Simulation summary

With r2SCAN with spin–orbit coupling, we obtain for AsBaInO (Pmc2_1) (remark: The undoped crystal's own electrons and holes change the coefficient by 10 μV/K or more up to 10¹⁸ per cm³ at 600 K and up to 10¹⁹ at 900 K, and the second set's often at heavier doping and lower temperature too. Those values hang on the gap, and on giving electrons and holes the same relaxation time. r2SCAN usually makes a gap too narrow. HSE06 gives these bands a gap of 1.08 eV) a S (undoped, 600 K) of -216 uV/K and a S (undoped, 900 K) of -154 uV/K.
With r2SCAN with spin–orbit coupling, we obtain for Ba2O6SbTl (Fm-3m) (remark: The undoped crystal's own electrons and holes change the coefficient by 10 μV/K or more up to 10¹⁹ per cm³ at 300 K, up to 10²⁰ at 600 K and up to 10²¹ at 900 K, and the second set's often at heavier doping and lower temperature too. Those values, of which some even have their sign reversed, hang on the gap, and on giving electrons and holes the same relaxation time. r2SCAN usually makes a gap too narrow. HSE06 gives these bands a gap of 1.10 eV) a S (undoped, 300 K) of -275 uV/K, a S (undoped, 600 K) of -135 uV/K and a S (undoped, 900 K) of -105 uV/K.